Q: What does r2SCAN+U shifted to the HSE06 gap give for La2NiSnO6 (lanthanum nickel tin oxide) [P21/c, #14]?
A: The long-wavelength limit of the optical refractive index n∞ is 2.05, the ion-clamped dielectric constant is 4.21, the real part of the complex refractive index at 589 nm is 2.09, the birefringence in the long-wavelength limit is 0.025, the Δn(589 nm) is 0.026 and the Abbe value is 39.